{"compound": "C2 Co1 Dy1", "space_group": "Amm2", "method": "r²SCAN", "λe-ph": 0.25, "percentage of the electron-phonon coupling constant λ from the three lowest branches [%]": 21, "superconducting Tc without 4f moments [K]": 0.00, "superconducting transition temperature from an anisotropic calculation without 4f moments [K]": 0.00, "electronic heat capacity coefficient renormalised by electron-phonon coupling [mJ/(K² mol of formula units)]": 3.7, "DOS at EF summed over both spin channels [per eV per atom]": 0.32}
{"compound": "Mg1 Sb2", "space_group": "I4_122", "system": "temperature: 300", "method": "r²SCAN+rVV10", "c-axis κ_lat at 300 K from first-principles Boltzmann transport (r²SCAN) [W/(m·K)]": 4.20}
{"compound": "alpha-trisodium hexahydroaluminate", "system": "p-type transport", "method": "HSE06+SOC", "Seebeck coefficient (1e+18 cm⁻³ doping, 600 K) [μV K⁻¹]": 680, "Seebeck coefficient (1e+19 cm⁻³ doping, 600 K) [μV K⁻¹]": 482, "Seebeck coefficient (1e+20 cm⁻³ doping, 600 K) [μV K⁻¹]": 286, "Seebeck coefficient (1e+21 cm⁻³ doping, 600 K) [μV K⁻¹]": 114}
{"compound": "S5 Sb1 Sc6", "space_group": "C2/m", "method": "r²SCAN", "worst-axis resistivity scaling figure of merit ρ0 × λ [×10⁻¹⁶ Ω m²]": 22.5}